Simulation summary

With PBEsol, we obtain for a two-dimensional structure of Ge2SeTe (ε_biax = +0.75% in plane) (remark: doubtful) an ionization potential of 4.29 eV.

With r2SCAN+rVV10, we obtain for the (010) face of Al(OH)2I·2H2O in C2/c (2 H termination above 2 O, from the bulk band edges) a surface ionization potential of 6.48 eV.

With HSE06, we obtain for the (001) face of Ag2SrGeF8 in P2/m (a half-occupied layer of Ag termination above F, from the bulk band edges) a surface ionization potential of 6.20 eV.

With HSE06, we obtain for the (211) face of cubic perovskite lead titanium oxide (a half-occupied layer of O termination above PbTiO, from the bulk band edges) a surface ionization potential of 6.62 eV. In experiments on PbTiO3 (P4mm), the surface ionisation energy is 6.9 eV (valence band maximum relative to vacuum).

With r²SCAN, we obtain for the (11-20) surface of Cu6Zn3As4S12 in R3 (ending in S over Cu and ZnS, from the bulk band edges) a surface ionization potential of 5.18 eV.

Calculations on the (100) face of InGa3Al2P6 (indium gallium aluminum phosphide) in C2 (11.7 Å thick layer) with N12-SX yield a surface ionization potential of 5.87 eV.

With r2SCAN+D3(BJ), we obtain for a two-dimensional structure of Hf2Zr2TiSe10 (hafnium zirconium titanium selenide) in Cm (1-layer) a surface ionization potential of 5.80 eV.

With HSE06, we obtain for the (10-1) face of 4M-yttrium fluoroselenide (Se termination above Y (out of YSe) and Se, from the bulk band edges) a surface ionization potential of 6.53 eV.

Calculations on the (001) surface of LiYSiO4 in P21/c (ending in half a plane of O over O, from the bulk band edges) with r²SCAN yield a surface ionization potential of 7.81 eV.

Calculations on the (010) face of MgB7 (magnesium heptaboride) in Imma (2 Mg termination above B, from the bulk band edges) with HSE06 yield a surface ionization potential of 4.58 eV.

With r²SCAN, we obtain for the (010) face of Cs2BaCd2Te4 (cesium barium cadmium telluride) in C2/m (7.1 Å thick layer) a surface ionization potential of 3.38 eV.

With HISS, we obtain for the (010) surface of Cd3ZnSe3Te in Cm (6.4 Å film) a surface ionization potential of 6.50 eV.

Calculations on the (010) face of Ca2AlNbO6 (calcium aluminum niobium oxide) in P2_1/c (10.8 Å thick layer) with r²SCAN yield a surface ionization potential of 6.13 eV.

Calculations on the (100) surface of K2GeTe4 in P21/c with r²SCAN yield a surface ionization potential of 4.78 eV.

With r²SCAN, we obtain for the (01-12) face of Ca4PdO6 (calcium palladium oxide) in R-3c (a half-occupied layer of Ca termination above O, from the bulk band edges) a surface ionization potential of 3.52 eV.

With r²SCAN, we obtain for the (0001) face of rhombohedral aluminium carbide a surface ionization potential of 4.13 eV.